DFT results

At the DFT-r2SCAN level, KLiCu2Te2 [C2/m] shows an average Bader volume of K of 23.2 Å^3, an average Bader volume of Li of 3.9 Å^3, an average Bader volume of Cu of 14.6 Å^3 and an average Bader volume of Te of 45.1 Å^3. At the DFT-r2SCAN level, La2Pd3Au [Fmmm] shows an average Bader volume of La of 21.6 Å^3, an average Bader volume of Pd of 23.2 Å^3 and an average Bader volume of Au of 25.7 Å^3. At the DFT-r2SCAN level, Ti2AlSn3 [Amm2] shows an average Bader volume of Ti of 12.6 Å^3, an average Bader volume of Al of 14.7 Å^3 and an average Bader volume of Sn of 26.1 Å^3. At the DFT-r2SCAN level, SrCaMg30O32 [P4/mmm] shows an average Bader volume of Sr of 13.1 Å^3, an average Bader volume of Ca of 9.8 Å^3, an average Bader volume of Mg of 4.6 Å^3 and an average Bader volume of O of 14.5 Å^3. At the DFT-r2SCAN level, K3Tl3SnO8 [R-3m] shows an average Bader volume of K of 18.8 Å^3, an average Bader volume of Tl of 16.6 Å^3, an average Bader volume of Sn of 10.4 Å^3 and an average Bader volume of O of 15.1 Å^3. According to DFT-r2SCAN, Zn3MnSe4 [P-43m] has an average Bader volume of Zn of 14.6 Å^3, an average Bader volume of Mn of 12.8 Å^3 and an average Bader volume of Se of 33.0 Å^3. At the DFT-r2SCAN level, BaAg2Au2 [I4/mmm] shows an average Bader volume of Ba of 26.1 Å^3, an average Bader volume of Ag of 21.4 Å^3 and an average Bader volume of Au of 26.1 Å^3. According to DFT-r2SCAN, Au2BiP2 [Cmcm] has an average Bader volume of Au of 23.3 Å^3, an average Bader volume of Bi of 26.7 Å^3 and an average Bader volume of P of 16.2 Å^3. At the r2SCAN+rVV10 level, SbH4PO4F6 [C2/c] shows an average Bader volume of Sb of 8.1 Å^3, an average Bader volume of H of 1.5 Å^3, an average Bader volume of P of 2.8 Å^3, an average Bader volume of O of 17.0 Å^3 and an average Bader volume of F of 15.3 Å^3. According to r2SCAN+rVV10, NpBr2F [R3m] has an average Bader volume of Np of 19.6 Å^3, an average Bader volume of Br of 36.1 Å^3 and an average Bader volume of F of 11.3 Å^3. At the r2SCAN+U level, Cu2Mn2O7 [C2/c] shows an average Bader volume of Cu of 10.3 Å^3, an average Bader volume of Mn of 7.6 Å^3 and an average Bader volume of O of 14.4 Å^3. According to r2SCAN+rVV10, Zr3PTe3 [P2_1/m] has an average Bader volume of Zr of 14.9 Å^3, an average Bader volume of P of 24.2 Å^3 and an average Bader volume of Te of 35.7 Å^3.